First-principles data

Crystal, Space group, System, Functional, Remark, Result, observed
URe2, Cmcm, +1% biaxial strain in the (001) plane, HSE06 hybrid DFT, -, density of states within about 0.4 eV of the Fermi level 0.950 states/eV per atom, -
orthorhombic HoAlB4, Cmmm, -, r2SCAN meta-GGA, -, phonon-limited resistivity at 300 K along the best direction in r2SCAN 6.20 μΩ cm; ratio of the highest to the lowest resistivity by direction in r2SCAN 3.20; phonon-limited resistivity at 77 K by Ziman's formula in r2SCAN 0.65 μΩ cm; rise of the phonon-limited resistivity with temperature at 300 K 0.536 % per K; Drude lifetime of the electrons at 300 K in r2SCAN 23.9 fs; plasma energy in r2SCAN 4.34 eV, -
β-uranium sesquinitride, -, "point defect P_N (4-fold site), 1 out of 18", HSE06 hybrid DFT, -, net spin moment of the cell 18 μB; largest spin moment on one atom 1.442 μB, -
Li5TaO5, C2/m, W on Ta's site, DD-RSH-CAM, -, transition level above valence band (+1/0) 4.39 eV; transition level below conduction band (+1/0) 2.92 eV; transition level above valence band (0/-1) 5.40 eV; transition level below conduction band (0/-1) 1.91 eV, -
hexagonal Li2ZnGe, P63/mmc, -, r2SCAN meta-GGA, -, shear modulus 42.0 GPa; Young's modulus 97.1 GPa; Poisson ratio 0.15; density 3.90 g/cm³; hydrostatic bulk modulus 43.6 GPa; universal anisotropy index 0.82, "Li2ZnGe (low-temperature β, Li2ZnSi type, P-3m1): density = 3.77 g/cm³ (X-ray density, X-ray diffraction)"
tetragonal CaMgSbH, P4/nmm, -, LDA+SOC, -, lowest optical phonon at the zone centre (negative if imaginary) 92.76 cm⁻¹, -
tetragonal Ba2MgAu3Ga4, P-4m2, -, r2SCAN meta-GGA, -, width of hyperbolic range 0.00 eV; mean interband ε2 from 800 to 2500 nm 28, -
triclinic Na3Ni5O10, P-1, -, r2SCAN+U, -, electron density of states mass 3.7 m_e; effective density of conduction states at 300 K 1.8e+20 per cm³; distance to the next conduction band of its spin 0.04 eV; hole mass 28 m_e; hole density of states mass 17 m_e; effective density of valence states at 300 K 1.7e+21 per cm³, -
hexagonal Ca3PtSn3Ge2, P-62m, -, r2SCAN meta-GGA, -, interband ε2 (3 eV) 12; interband ε2 (5 eV) 7.9, -
tetragonal Cr2Ni9Ge, P4/mmm, -, r2SCAN meta-GGA, -, "electrons per atom (filled shells, Ge 4p) 3.1; band centre from the Fermi level (filled shells, Ge 4p) -4.99 eV", -
tetragonal LaYP2, P4/mmm, -, DFT (PBEsol), -, volume 24.4 Å³ per atom, -
AlB2-type molybdenum diboride, -, "point defect Sc_Mo, 1 out of 8", DFT-LDA, doubtful: it includes the strain energy of another functional's geometry, substitution energy -3.01 eV, -